Calculated properties

| compound | space group | case | method | remark | result |
|---|---|---|---|---|---|
| V12Sn2SiGe | Fm-3 | - | PET-OMat-S (machine-learned potential) | without LO-TO splitting | highest phonon wavenumber at q = 0 (without LO–TO splitting) 338 cm⁻¹ |
| In2Sn2O7 | Fd-3m | holes | HSE06 with spin–orbit coupling | - | absolute Seebeck coefficient S(T = 600 K) at doping level N = 1e+18 cm⁻³ 746 uV/K; absolute Seebeck coefficient S(T = 600 K) at doping level N = 1e+19 cm⁻³ 548 uV/K; absolute Seebeck coefficient S(T = 600 K) at doping level N = 1e+20 cm⁻³ 351 uV/K; absolute Seebeck coefficient S(T = 600 K) at doping level N = 1e+21 cm⁻³ 164 uV/K |
| NpRhIr2B2 | Cmmm | Np-237 Mossbauer data | DFT (r2SCAN) | - | δ(Np) relative to NpAl2 3 mm/s |
| Ca2Au4InGe3 | P-4m2 | - | DFT (r2SCAN) | - | occupation n_4s per Ge atom 1.6; occupied Ge 4s band center relative to the Fermi level -8.68 eV; occupation n_4p per Ge atom 3.3; occupied Ge 4p band center relative to the Fermi level -3.33 eV |